Calculated properties

LiNbO3-type LiTaO3 was studied in MACE-MPA-0+D3(BJ) (machine-learned potential), where its unit cell volume (hexagonal axes) equals 317.2 Å³ and its number of atoms in the cell equals 30.
Li2InAlSeS3 (P1) was studied in PET-OMat-S (machine-learned potential), where its unit cell volume equals 180.2 Å³, its number of formula units Z equals 1 and its volume per atom equals 22.53 Å³.
Within WC, Ti2FePt (P4/mmm) is found to have a unit cell volume of 55.35 Å³, a number of formula units Z of 1 and a volume per atom of 13.84 Å³.
MgZn3Se2Te2 (Amm2) was studied in LDA, where its unit cell volume equals 409.9 Å³ and its number of formula units Z equals 2.